Within r2SCAN + spin-orbit coupling, conduction electrons in In₅AgS₈ (F-43m) (remark: The undoped crystal's own electrons and holes change the coefficient by 10 μV/K or more up to 10¹⁸ per cm³ at 600 K and up to 10¹⁹ at 900 K, and the second set's often at heavier doping and lower temperature too. Those values hang on the gap, and on giving electrons and holes the same relaxation time. r2SCAN usually makes a gap too narrow. HSE06 gives these bands a gap of 0.95 eV) is found to have a maximum PF/τ at 300 K of 1.4 ×10¹⁰ W/(m K² s), a maximum PF/τ at 600 K of 3.8 ×10¹⁰ W/(m K² s) and a maximum PF/τ at 900 K of 6.8 ×10¹⁰ W/(m K² s).
Sn₄Cu₂Ca₃ (C2/m) was studied in r2SCAN meta-GGA, where its EFG tensor eigenvalue V_zz for Cu equals 0.30 ×10²¹ V/m², its EFG asymmetry (Cu) equals 0.35, its magnitude of e²qQ/h at the Cu site equals 1.58 MHz and its highest NQR transition frequency for Cu equals 0.807 MHz.
GeNF (Cmc2₁) was studied in r2SCAN+rVV10, where its average Bader volume per Ge atom equals 8.3 Å3, its average Bader volume per N atom equals 15.0 Å3 and its average Bader volume per F atom equals 14.6 Å3.
Pt₉FeTi₂ (P4/mmm) was studied in PET-OMat-S (machine-learned potential) (remark: not the ground state), where its C44 equals 123.6 GPa, its polycrystalline Poisson's ratio ν (Hill average) equals 0.311, its polycrystalline longitudinal sound velocity equals 4.465 km/s, its polycrystalline transverse sound velocity equals 2.338 km/s and its Debye temperature from elastic constants equals 314.4 K.